Simulation summary

Li4BaTe3 (P4/mmm, no. 123), element: Ba / r2SCAN, harmonic / square root of the one-axis MSD of barium atoms at 298 K calculated with the r²SCAN functional 0.147 Å